DFT results

Ru on top of Ga₂AsSb(110) by r2SCAN with HSE06 band edges (remark: this method failed a lab check: a barrier's change between two contacts on one III–V crystal; this method failed a lab check: a barrier's change between two nitrides or other such compounds on Si or Ge) -> p-type barrier height 0.49 eV
CaIn/SiO₂ interface by r2SCAN with HSE06 band edges (remark: a learned potential made the glass; doubtful) -> p-type barrier height 6.237 eV
Pb3Nb on amorphous Al2O3 by r2SCAN with HSE06 band edges (remark: a learned potential made the glass; doubtful) -> p-type barrier height 4.415 eV
amorphous B0.6Hf0.4O1.03N0.44 on 4H-SiC by r2SCAN with hybrid band edges (remark: a learned potential made the glass) -> hole barrier height 1.293 eV
Pd₃Tl/HfO₂ interface by r2SCAN with HSE06 band edges (remark: a learned potential made the glass; doubtful) -> p-type barrier height 3.274 eV
Zn₀.₈Hf₀.₂O₁.₂ deposited on GaN by r2SCAN with hybrid band edges (remark: a learned potential made the glass) -> hole barrier height 0.855 eV
Sr₀.₆Ti₀.₄O₁.₄ deposited on 4H-SiC by r2SCAN with hybrid band edges (remark: a learned potential made the glass) -> hole barrier height 2.573 eV
crystalline Ta on amorphous Al2O3 with 4.5 O/nm² between them by r2SCAN with HSE06 band edges (remark: a learned potential made the glass; doubtful) -> p-type barrier height 4.296 eV
Ba₀.₇Al₀.₃O₁.₁₅ deposited on 4H-SiC by r2SCAN with hybrid band edges (remark: a learned potential made the glass) -> hole barrier height 1.423 eV
Hf3Ba on amorphous Al2O3 by r2SCAN with HSE06 band edges (remark: a learned potential made the glass; doubtful) -> p-type barrier height 5.043 eV
Si₀.₆Zn₀.₄O₁.₆ deposited on monolayer WSe₂ by r2SCAN with hybrid band edges (remark: a learned potential made the glass; this method failed its lab check) -> hole barrier height 4.145 eV
Mn₃Ta/HfO₂ interface by r2SCAN with HSE06 band edges (remark: a learned potential made the glass; doubtful) -> p-type barrier height 4.045 eV
Al₀.₉Nb₀.₁O₁.₆ deposited on GaN by r2SCAN with hybrid band edges (remark: a learned potential made the glass) -> hole barrier height 1.332 eV
crystalline Ti3TaN4 on amorphous Al2O3 with 4.5 O/nm² between them by r2SCAN with HSE06 band edges (remark: a learned potential made the glass; doubtful) -> p-type barrier height 3.217 eV
hexagonal Ti₂AlC(0001) deposited on tetragonal Bi₂OS₂(001) by r2SCAN+rVV10 with HSE06 band edges (remark: this method failed a lab check: a barrier's change between two metals on one substrate) -> p-type barrier height 1.37 eV
P4/nmm ZrSiSe(001) on R-3m Bi2Se3(0001) by r2SCAN+rVV10 with HSE06 band edges (remark: this method failed a lab check: a barrier's change between two metals on one substrate) -> p-type barrier height 0.94 eV
crystalline Ti₃HfN₄/ZrO₂ interface by r2SCAN with HSE06 band edges (remark: a learned potential made the glass; doubtful) -> p-type barrier height 4.354 eV
Sc₀.₈Mg₀.₂O₁.₄ deposited on 4H-SiC by r2SCAN with hybrid band edges (remark: a learned potential made the glass) -> hole barrier height 2.186 eV